[MS-PBEl] Cd2Al2O4Se (P-3m1, no. 164): density of states within about 0.2 eV of the Fermi energy = 0.077 states/eV per atom
[mBEEF] HfWNbC3 (P3m1, no. 156): density of states within about 0.2 eV of the Fermi energy = 0.333 states/eV per atom